DFT results

Compound	Space group	Functional	Result
Rb$_{2}$MgSe$_{2}$O$_{6}$	R-3m	r²SCAN	rubidium 4p occupation number per atom 6.0; centre of gravity of the occupied Rb 4p states with respect to the top of the valence band -9.01 eV; selenium 4p occupation number per atom 2.2; centre of gravity of the occupied Se 4p states with respect to the top of the valence band -4.48 eV; oxygen 2p occupation number per atom 5.0; centre of gravity of the occupied O 2p states with respect to the top of the valence band -2.21 eV
CuPdRuGe	F-43m	r²SCAN	ruthenium 4d occupation number per atom 7.6; barycentre of the filled part of the Ru 4d band referenced to the Fermi energy -2.26 eV; palladium 4d occupation number per atom 9.3; barycentre of the filled part of the Pd 4d band referenced to the Fermi energy -3.82 eV; copper 3d occupation number per atom 9.7; barycentre of the filled part of the Cu 3d band referenced to the Fermi energy -2.72 eV